Calculated properties

Ag2ZnSiSe4 [I-4] was studied in G₀W₀@r2SCAN, with spin-orbit coupling where it matters, averaged at 300 K, over all directions, where its mean G₀W₀ electron effective mass equals 0.149 m_0.